| formula | symmetry | system | theory | coefficient of the T-linear term in the electronic heat capacity [mJ/(mol K²)] | observed |
|---|---|---|---|---|---|
| Mo8V | I4/mmm, tetragonal | - | PBEsol+DMFT | 12.996 | - |
| VHfSe2Te2 | P-3m1, trigonal | - | PBEsol+DMFT | 50.310 | - |
| W3NbC2N2 | Pmm2 | - | PBEsol+DMFT | 5.384 | - |
| RhNi3 | Pmmn | (001) surface, 8.8 Å film | PBEsol+DMFT | 58.16 | - |
| divanadium trisulfide (V2S3) | R-3c, rhombohedral | - | PBEsol+DMFT | 6.920 | - |
| HfV2CrC4 | R3m | - | PBEsol+DMFT | 12.264 | - |
| elemental iron (Fe) | Fm-3m, cubic | - | PBEsol+DMFT | 7.403 | Fe (bcc, Im-3m): Sommerfeld coefficient 5 mJ/(mol K²) |
| VMoC2 | P6_3/mmc, hexagonal | - | PBEsol+DMFT | 11.064 | - |
| SbRh3 | Pm-3m | -1.2% biaxial strain in the (001) plane | PBEsol+DMFT | 4.740 | - |
| L12 Co3Nb | - | - | PBEsol+DMFT | 12.548 | - |
| Nb5Ta2 | I4/mmm, tetragonal | - | PBEsol+DMFT | 26.488 | - |
| VTi3S3Se5 | P3m1, trigonal | - | PBEsol+DMFT | 17.14 | - |
| gamma′-trinickel aluminide (Ni3Al) | Pm-3m, cubic | - | PBEsol+DMFT | 21.272 | Sommerfeld coefficient 35.732 mJ/(mol K²) |
| NiIrLaCa | Amm2, orthorhombic | - | PBEsol+DMFT | 5.368 | - |
| Al2NbZr3C2 | P3m1, trigonal | - | PBEsol+DMFT | 6.920 | - |
| Ir3Fe | Pm-3m, cubic | uniaxial strain ε = +0.75% along [110] | PBEsol+DMFT | 14.764 | - |
| NiSn4 | I4/mmm | +1.2% biaxial strain in the (001) plane | PBEsol+DMFT | 6.335 | - |
| Rh2NbTa5 | P-4m2, tetragonal | - | PBEsol+DMFT | 9.784 | - |
| Ru9ScY2 | R-3m, rhombohedral | - | PBEsol+DMFT | 54.12 | - |
| AgNbZr2 | P4/mmm, tetragonal | - | PBEsol+DMFT | 11.432 | - |
| CuCoZrSi2 | F222, orthorhombic | - | PBEsol+DMFT | 13.290 | - |
| NiCo2Rh | P4mm, tetragonal | - | PBEsol+DMFT | 53.52 | - |
| TiCu3 | Pm-3m | - | PBEsol+DMFT | 24.536 | - |
| ZnCo2Si | P4/mmm, tetragonal | (110) surface, 3.8-Å-thick slab | PBEsol+DMFT | 15.912 | - |